CaRh2GaSn (space group P4/nmm) by r2SCAN meta-GGA -> absorption of a small sphere in water (400 to 700 nm) 22 μm²/μm³, absorption of a small sphere in water (700 to 1350 nm) 5.6 μm²/μm³
BaTiSe3 (barium titanium selenide) (space group P4mm) by MACE-MPA-0 (machine-learned potential) -> lowest optical phonon at the zone centre (negative if imaginary) -42.72 cm⁻¹
ordered Sn0.875Ge0.125O2 (space group Immm) by r2SCAN meta-GGA -> mean on site force constant (Sn) 430 N/m, mean on site force constant (Ge) 331 N/m, mean on site force constant (O) 246 N/m
Cs3TbTm2Te6 (space group C2/m) by r²SCAN+rVV10 (remark: 4f levels left out) -> energy above hull 1 meV/atom, density 6.02 g/cm³, formation energy with spin-orbit coupling -1.630 eV/atom
HgCdTe (Hg content 25.7%) (space group F-43m), random solid solution by HSE06 hybrid DFT -> theoretical band gap with spin-orbit coupling 0.84 eV, theoretical gap bowing 0.21 eV
Hg(NO3)(OH) (mercury(II) hydroxide nitrate) (space group P2_1/c), point defect V(O), 4e (0.44, 0.2, 0.5), μi from equilibrium with the host's decomposition phases by r²SCAN+rVV10 with HSE06 band edges (remark: further charges may be stable) -> formation energy with Fermi level in mid gap 1.22 eV
Cd2Sn2S3Te (space group Amm2), fixed Pb2Sn2S3Te cell by rVV10 -> lowest optical phonon at the zone centre (negative if imaginary) -71.58 cm⁻¹
Y5BiTe4 (space group I4/mmm) by r²SCAN+rVV10 -> formation energy -1.47 eV/atom
Li2Er2B2TeO10 (space group P21/c) by r2SCAN meta-GGA -> density 5.79 g/cm³, energy above competing phases 34 meV/atom
tavorite-type iron(III) sulfate fluoride (space group C2/c), F vacancy hopping, ion charge: -1, path: the easiest by r²SCAN+U on a learned potential's paths -> migration barrier 2.70 eV
CsAuCdTe2 (space group Cmme) by DFT (PBEsol) -> transverse speed of sound in a polycrystal 0.947 km/s, elastic Debye temperature 96.53 K
SrPbSn2Br8 (space group P2/m) by r²SCAN+rVV10 -> formation energy -1.23 eV/atom